Computed values

## SmPt2Si2 [P4/nmm], (100)-oriented surface, SmPt2Si2-terminated, with SmPt2Si2 beneath
r²SCAN results
surface energy: 1.38 J/m2

## Ti2ReAl [Fm-3m]
PBEsol results
formation energy: -0.42 eV per atom

## Ti2As [I4/mmm]
r²SCAN results
shear modulus: 65.6 GPa
Young's modulus: 171 GPa

## Sc3AsO7 [C2221]
r²SCAN results
remark: signs depend on the cell's orientation
linear EO (Pockels) coefficient r63: -1.47 pm/V
linear EO (Pockels) coefficient r52: -0.09 pm/V
linear EO (Pockels) coefficient r41: 0.04 pm/V